Co6HfTaTiSi6 (Fmm2), at 15 GPa by MS0 -> density of states within about 0.4 eV of the Fermi level 0.385 states/eV per atom
ordered Ba$_2$Zn$_{0.5}$Cd$_{0.5}$ (P2/m) by r2SCAN -> density of states within about 0.4 eV of the Fermi level 0.949 states/eV per atom, highest zone-centre vibration of the computed cell 93.54 cm⁻¹, energy of mixing from Ba2Zn and Ba2Cd in the I4/mmm structure 6.080 meV/atom
AsO2 (Pmna), at 1.5 GPa by vdW-DF-C09 (remark: doubtful: it relaxed to a cell whose proportions differ from the given one's by over 8%) -> density of states within about 0.4 eV of the Fermi level 0.039 states/eV per atom
Ni$_2$Co$_2$IrSi$_{10}$ (R3m) by r2SCAN -> density of states within about 0.4 eV of the Fermi level 0.202 states/eV per atom
SnTiSe$_4$ (C2/m) by TM -> density of states within about 0.4 eV of the Fermi level 0.376 states/eV per atom
1T-TiSe$_2$ (P-3m1), germanium atom occupying a selenium lattice site, 1 of 18 replaced by HSE06 -> density of states within about 0.4 eV of the Fermi level 0.230 states/eV per atom
Al$_6$Zn$_4$AgMg (C2/m) by revTPSS -> density of states within about 0.4 eV of the Fermi level 0.321 states/eV per atom
CrVMoNbC$_2$ (P4mm) by PBEsol -> density of states within about 0.4 eV of the Fermi level 0.596 states/eV per atom, highest zone-centre vibration of the computed cell 710.6 cm⁻¹, energy of mixing from NbMoCr2C2 and NbMoV2C2 in the P4mm structure -26.25 meV/atom
Sc3ZnAlIn (I4/mmm) by PBEsol -> density of states within about 0.4 eV of the Fermi level 0.633 states/eV per atom, shear modulus (Hill average) 43.71 GPa, Young's modulus (Hill average) 111.0 GPa, highest zone-centre vibration of the computed cell 290.5 cm⁻¹, energy of mixing from Sc3ZnAl2 and Sc3ZnIn2 in the P4/mmm structure 12.87 meV/atom, Poisson's ratio (Hill average) 0.270
Al$_6$Cu$_3$Co (P3m1), zinc atom occupying an aluminum lattice site (site 6 of 6), 1 of 18 replaced by TM -> density of states within about 0.4 eV of the Fermi level 0.217 states/eV per atom
AuK$_2$Br$_3$Cl (Amm2) by r2SCAN+SOC (remark: doubtful: a missing or small moment may come from starting with too little spin, or none) -> density of states within about 0.4 eV of the Fermi level 0.317 states/eV per atom
ZnAg$_2$GeSe$_3$Te (Ama2) by mTASK -> density of states within about 0.4 eV of the Fermi level 0.297 states/eV per atom